At the r2SCAN+rVV10 level, Sr2AuP (R-3m) shows a mean atomic volume of 30.8 A^3/atom.

According to r²SCAN, Ba2CaMg3F12 (R-3m) has a Pugh's ratio B/G of 2.61, a v_l of 5.05 km/s, a transverse acoustic velocity of 2.54 km/s, an average acoustic velocity of 2.85 km/s, a Debye temperature θ_D of 354 K and a minimum lattice thermal conductivity of 0.98 W m⁻¹ K⁻¹.

According to r²SCAN, KHf2N3 (Cmcm) has a mean Bader charge on potassium atoms of 0.76 e, a mean Bader charge on hafnium atoms of 2.32 e and a mean Bader charge on nitrogen atoms of -1.80 e.

At the r2SCAN+U level, Y2MnSnO6 (R3) shows a m*_DOS (electrons) of 0.45 m_e, an effective DOS N_c (T = 300 K) of 7.6e+18 per cm³, a gap to the next-higher conduction band in the same spin channel of 1.46 eV, a valence-band hole effective mass of 3.1 m_e, a DOS effective mass m*_DOS (holes) of 4.6 m_e and an effective valence band density of states (300 K) of 2.5e+20 per cm³.

According to r2SCAN with HSE06 band edges, Mn substituting for Li in Li8TaNb7O24 (R3) (at (0, 0, 0.5), Wyckoff 3a) (remark: further charges may be stable) has a number of singly occupied orbitals in the +5 charge state of 1, a number of singly occupied orbitals in the +3 charge state of 3, a number of singly occupied orbitals in the +2 charge state of 4, a number of singly occupied orbitals in the +1 charge state of 5 and a number of singly occupied orbitals in the 0 charge state of 4.

At the r²SCAN level, Ag2TiTe3O12 (C2/m) (remark: has imaginary modes; without LO-TO splitting) shows a highest Γ-point phonon frequency of 863 cm-1.

At the HSE06 + SOC level, La4N2Se2S (C2/m) shows a Seebeck coefficient along the most conductive principal axis at 900 K without doping of -837 uV/K, an intrinsic thermopower along the second most conductive direction at 900 K of 971 uV/K and an undoped Seebeck coefficient along the third-best conducting direction at 900 K of 209 uV/K.

According to r²SCAN, CaIr6Si4 (P-6m2) has a D(E_F) with spin-orbit interaction of 0.31 per eV per atom and an E_coh with spin-orbit coupling of 6.15 eV/atom.

According to r²SCAN, HfNbCAs (P-3m1) (remark: metallic, and in good metals electrons carry most of the heat) has a Pugh's ratio B/G of 1.50, a v_l of 6.16 km/s, a transverse acoustic velocity of 3.66 km/s, an average acoustic velocity of 4.06 km/s, a Debye temperature θ_D of 490 K and a minimum lattice thermal conductivity of 1.2 W m⁻¹ K⁻¹.

At the PET-OMat-S (machine-learned potential) level, TiAg5 (P4/mmm) shows a bulk modulus K of 92 GPa.

At the r2SCAN+rVV10 level, YIF8 (P1) shows a mean atomic volume of 19.1 A^3/atom.

According to r2SCAN+rVV10, a substitutionally disordered alloy of Ti0.25Sc0.75Te (P6_3/mmc) has a mean atomic volume of 24.9 A^3/atom.

According to r²SCAN, LaFeSnN (P4/nmm) (ferromagnetic (100) planes stacked antiferromagnetically) has a density ρ of 7.210 g/cm³ and a nearest-neighbor distance averaged over all atoms of 2.320 Å.

At the r²SCAN level, SrLa (P-3) shows a density ρ of 3.99 g/cm³, an atomization energy per atom of 2.83 eV/atom and a density of states at the Fermi level of 0.97 per eV per atom.

At the r2SCAN+rVV10 level, RbNaMgBr4 (P2_1/m) shows a m*_h,b of 0.56 m_e and a m_h* (⊥ bc plane) of 33 m_e.

According to r²SCAN, Mg2Si2P3Bi (C2) has a lowest Γ-point phonon frequency excluding acoustic modes (imaginary reported as negative) of 85.00 cm-1.